| crystal | symmetry | system | method | result |
|---|---|---|---|---|
| BaSrPdO3 | Imm2 | - | r2SCAN meta-GGA | elastic constant C44 55.5 GPa; elastic constant C55 35.6 GPa; elastic constant C66 41.1 GPa |
| PtSiS | Pca21 | holes | HSE06 + spin-orbit coupling | Seebeck coefficient α for a doping density of 1e+18/cm³ at 900 K 726 μV K⁻¹; Seebeck coefficient α for a doping density of 1e+19/cm³ at 900 K 528 μV K⁻¹; Seebeck coefficient α for a doping density of 1e+20/cm³ at 900 K 332 μV K⁻¹; Seebeck coefficient α for a doping density of 1e+21/cm³ at 900 K 154 μV K⁻¹ |